Simulation summary

Calculations on a cubic InSb (100)/monoclinic ZrO2 (11-1) heterostructure with r²SCAN+rVV10 with HSE06 band edges yield an Ev(InSb) - Ev(ZrO2) of 3.96 eV. With r²SCAN+rVV10 with HSE06 band edges, we obtain for R-3m MgCN2(01-12) on Fm-3m CaO(100) an Ev(MgCN2) - Ev(CaO) of 0.188 eV and an Ec(MgCN2) - Ec(CaO) of -0.0971 eV. With r²SCAN+rVV10 with HSE06 band edges, we obtain for C2221 Y3TaO7(100) on R-3m CaCN2(01-12) an Ev(Y3TaO7) - Ev(CaCN2) of -0.983 eV and an Ec(Y3TaO7) - Ec(CaCN2) of -0.772 eV. With r²SCAN+rVV10 with HSE06 band edges, we obtain for a cubic LaP (100)/rhombohedral Sb2Te3 (0001) heterostructure an Ev(LaP) - Ev(Sb2Te3) of 0.122 eV and an Ec(LaP) - Ec(Sb2Te3) of -0.0150 eV. With r²SCAN+rVV10 with HSE06 band edges, we obtain for Fm-3m PbS(111) on R-3c Al2O3(0001) an Ev(PbS) - Ev(Al2O3) of 3.93 eV and an Ec(PbS) - Ec(Al2O3) of -3.83 eV. Calculations on I-42d CuInSe2(103) on I-42d CuAlSe2(103), fit 2 with r²SCAN+rVV10 with HSE06 band edges (remark: not checked against measurements) yield an Ev(CuInSe2) - Ev(CuAlSe2) of 0.29 eV and an Ec(CuInSe2) - Ec(CuAlSe2) of -1.28 eV. With DFT-HSE06, we obtain for a tetragonal AgInSe2 (103)/tetragonal AgAlSe2 (103) heterostructure (remark: not checked against measurements) an Ev(AgInSe2) - Ev(AgAlSe2) of 0.30 eV and an Ec(AgInSe2) - Ec(AgAlSe2) of -1.13 eV. With r²SCAN+rVV10 with HSE06 band edges, we obtain for Fd-3m C(100) on C2/c SrSiO3(11-1) an Ev(C) - Ev(SrSiO3) of 1.77 eV and an Ec(C) - Ec(SrSiO3) of 0.617 eV.